Computed values

## TlZnAsO4 (P21, #4)
DFT (r2SCAN) results
volume of the conventional unit cell: 450.8 Å³
number of formula units Z: 4
volume per atom: 16.10 Å³

## Li10GeP2S12 (P42mc, #105)
hybrid DFT (HSE06) results
volume of the conventional unit cell: 968.0 Å³
number of formula units Z: 2
volume per atom: 19.36 Å³

## ThCrS3 (Pnma, #62)
DFT (PBEsol) results
remark: not the ground state
volume of the conventional unit cell: 367.7 Å³
number of formula units Z: 4
volume per atom: 18.38 Å³

## B2 ruthenium monoaluminide (Pm-3m, #221)
r²SCAN+SOC results
volume of the conventional unit cell: 26.51 Å³
number of atoms in the cell: 2

## aluminium oxide (P63/mmc, #194)
r²SCAN+D3(BJ) results
volume of the conventional unit cell: 89.56 Å³
number of formula units Z: 2

## tetragonal SiS2 (I-42d)
PBEsol+D3 results
volume of the conventional unit cell: 243.7 Å³
number of formula units Z: 4
volume per atom: 20.31 Å³

## InGa2PAs2 (P3m1, #156)
GFN1-xTB (tight binding) results
volume of the conventional unit cell: 144.9 Å³
number of atoms in the cell: 6

## PdPt2CoGe2 (P-6m2, #187)
MACE-MPA-0 (machine-learned potential) results
volume of the conventional unit cell: 86.73 Å³
number of formula units Z: 1

## Ti8Mo4CN3 (P-3m1, #164)
DFT (r2SCAN) results
volume of the conventional unit cell (Z = 1): 210.4 Å³

## Co2FeAl (Fm-3m, #225)
DFT (r2SCAN) results
volume of the conventional unit cell: 181.1 Å³
number of atoms in the cell: 16

## AgCu (P4/mmm, #123)
AM05 results
volume of the conventional unit cell (2 atoms): 28.09 Å³

## PbSn4Se5 (I4/mmm, #139)
DFT (PBEsol) results
volume of the conventional unit cell: 532.3 Å³
number of atoms in the cell: 20
volume per atom: 26.62 Å³

## YGa2BN4 (Pm, #6)
DFT (PBE) results
volume of the conventional unit cell: 91.71 Å³
number of atoms in the cell: 8

## Ca3MgTe4 (Pm-3m)
TM results
volume of the conventional unit cell (8 atoms): 243.6 Å³
volume per atom: 30.46 Å³

## WIr (Cmmm, #65)
MS0 results
volume of the conventional unit cell (8 atoms): 117.9 Å³

## C14H14CdCl2N2O4 (P-1, #2)
r²SCAN+rVV10 results
volume of the conventional unit cell (74 atoms): 761.5 Å³